Computed values

Compound & Symmetry & Case & Theory & Sommerfeld constant [mJ/(mol K²)] \\
\hline
cubic CrIr$_{3}$ & Pm$\bar{3}$m, no. 221 & -0.75% uniaxial strain along [111] & PBEsol+DMFT & 17.480 \\
MgTi2Ir3 & P4/mmm & - & PBEsol+DMFT & 8.346 \\
tetragonal Hf$_{2}$Ru & P4/mmm, no. 123 & - & PBEsol+DMFT & 5.526 \\
tetragonal Al$_{2}$Co$_{5}$Ni & I4/mmm, no. 139 & on the lattice of Fe2Co5Ni & PBEsol+DMFT & 64.200 \\